Simulation summary

Q: What does DFT (PBEsol) give for CuAlSe2 in No. 84?
A: The volume of the conventional unit cell (8 atoms) is 198.2 Å³.

Q: What does DFT (r2SCAN) give for OsGe2 in No. 12?
A: The unit cell volume (Z = 4) is 188.4 Å³.

Q: What does PET-OMat-S (machine-learned potential) give for La3InSn3 in C2/m?
A: The unit cell volume is 865.5 Å³ and the number of formula units Z is 4.

Q: What does DFT (LDA) give for Co4NiRuCu2 in P2/m?
A: The volume of the conventional unit cell is 85.60 Å³ and the number of atoms in the cell is 8.

Task: estimate the DFT (r2SCAN) result for Hf3Rh3Sb2As in No. 44.
Answer: volume of the unit cell (Z = 2) 356.8 Å³

Task: estimate the DFT (PBEsol) result for MgCdZn2O4 in R3m.
Answer: cell volume (hexagonal axes) 307.5 Å³ and number of atoms in the cell 24

Task: estimate the DFT (PBEsol) result for Zn2Pb2GeO8 in No. 12.
Answer: cell volume (26 atoms) 345.4 Å³ and volume per atom 13.28 Å³

Q: What does DFT (r2SCAN) give for SrSc2O in R-3m?
A: The conventional cell volume (hexagonal axes) is 257.6 Å³, the number of formula units Z is 3 and the volume per atom is 21.47 Å³.